| formula | symmetry | functional | result |
|---|---|---|---|
| Sr2NbSnO6 | Fm-3m | PBE | unit cell volume (Z = 4) 586.2 Å³; volume per atom 14.66 Å³ |
| rhombohedral Ta₃Mo₂ | R3̄m | r2SCAN+SOC | unit cell volume (hexagonal axes, 15 atoms) 253.9 Å³ |
| tetragonal WRu₈ | I4/mmm | GFN1-xTB (tight binding) | unit cell volume 259.3 Å³; number of atoms in the cell 18 |
| monoclinic CoPd₂Au₂Cu | Pm | PBE | volume of the conventional unit cell 91.04 Å³; number of atoms in the cell 6; volume per atom 15.17 Å³ |
| rhombohedral ordered Mg₀.₆Zn₀.₄Se | R3̄m | r2SCANh | volume of the conventional unit cell (hexagonal axes, 30 atoms) 592.4 Å³ |
| tetragonal La₂Ir₄GaSi₃ | P4̄m2 | LDA | unit cell volume (Z = 1) 173.1 Å³; volume per atom 17.31 Å³ |
| triclinic Sc₄Mo₄B₃C₃ | P1̄ | PET-OMAD-S (machine-learned potential) | volume of the conventional unit cell (14 atoms) 185.1 Å³ |
| Li3Sb | Fm-3m | PBE | cell volume V (16 atoms) 282.2 Å³; volume per atom 17.64 Å³ |